First-principles data

PBEsol+DMFT run on NbMoWReSe8 (#25), (010) biaxial strain, ε = -0.75% finished: coefficient of the T-linear term in the electronic heat capacity = 14.83 mJ/(mol K²)
PBEsol+DMFT run on intermetallic Sc5OsPd4 (#123) finished: coefficient of the T-linear term in the electronic heat capacity = 12.31 mJ/(mol K²)
PBEsol+DMFT run on Ti2NbSb (titanium niobium antimonide) (#123) finished: coefficient of the T-linear term in the electronic heat capacity = 7.832 mJ/(mol K²)
PBEsol+DMFT run on intermetallic RhSn2 (#225) finished: coefficient of the T-linear term in the electronic heat capacity = 2.733 mJ/(mol K²)
PBEsol+DMFT run on YNi4Sn6 (I-42m), (001) surface, 4.6 Å film finished: coefficient of the T-linear term in the electronic heat capacity = 25.30 mJ/(mol K²)
PBEsol+DMFT run on TiCrMo2C2N2 (P3m1), 1 + 1 superlattice finished: coefficient of the T-linear term in the electronic heat capacity = 12.104 mJ/(mol K²)
PBEsol+DMFT run on Fe3Zn (R-3m) finished: coefficient of the T-linear term in the electronic heat capacity = 26.240 mJ/(mol K²)
PBEsol+DMFT run on intermetallic ZrNbAl4 (#191) finished: coefficient of the T-linear term in the electronic heat capacity = 22.332 mJ/(mol K²)
PBEsol+DMFT run on intermetallic CoNi3Cu4 (#139), under an applied pressure of 15 GPa finished: coefficient of the T-linear term in the electronic heat capacity = 78.704 mJ/(mol K²)
PBEsol+DMFT run on NbGa (Cmcm) finished: coefficient of the T-linear term in the electronic heat capacity = 1.264 mJ/(mol K²)
PBEsol+DMFT run on Ti3Cu4SiGe (#174), keeping the Hf3Cu4SiGe lattice finished: coefficient of the T-linear term in the electronic heat capacity = 14.490 mJ/(mol K²)
PBEsol+DMFT run on Ir2Ni2GeSi (#99) finished: coefficient of the T-linear term in the electronic heat capacity = 16.356 mJ/(mol K²)
PBEsol+DMFT run on intermetallic TiFe2In (#123) finished: coefficient of the T-linear term in the electronic heat capacity = 33.064 mJ/(mol K²)
PBEsol+DMFT run on (100) intermetallic RhCu3 surface (#139), 5.5 Å thick finished: coefficient of the T-linear term in the electronic heat capacity = 15.292 mJ/(mol K²)
PBEsol+DMFT run on Ti2CN (P3m1) finished: coefficient of the T-linear term in the electronic heat capacity = 3.028 mJ/(mol K²)
PBEsol+DMFT run on NaRhBr6 (sodium rhodium bromide) (#148) finished: coefficient of the T-linear term in the electronic heat capacity = 17.536 mJ/(mol K²)
PBEsol+DMFT run on intermetallic VZnGa2 (#119) finished: coefficient of the T-linear term in the electronic heat capacity = 6.428 mJ/(mol K²)
PBEsol+DMFT run on intermetallic NiIn2 (#225), +2% biaxial (001) strain at constant perpendicular cell length finished: coefficient of the T-linear term in the electronic heat capacity = 3.738 mJ/(mol K²)
PBEsol+DMFT run on TaFeB (tantalum iron boride) (#189) finished: coefficient of the T-linear term in the electronic heat capacity = 5.733 mJ/(mol K²)
PBEsol+DMFT run on BaSrRhGe (barium strontium rhodium germanide) (#160) finished: coefficient of the T-linear term in the electronic heat capacity = 14.556 mJ/(mol K²)
PBEsol+DMFT run on (110) intermetallic Zr2FePd surface (#123), 4.5 Å thick finished: coefficient of the T-linear term in the electronic heat capacity = 8.676 mJ/(mol K²)
PBEsol+DMFT run on intermetallic IrPd (#187) finished: coefficient of the T-linear term in the electronic heat capacity = 8.246 mJ/(mol K²)
PBEsol+DMFT run on intermetallic WAgCoCu (#216) finished: coefficient of the T-linear term in the electronic heat capacity = 28.844 mJ/(mol K²)
PBEsol+DMFT run on Ca2CrP3 (calcium chromium phosphide) (#2) finished: coefficient of the T-linear term in the electronic heat capacity = 9.876 mJ/(mol K²)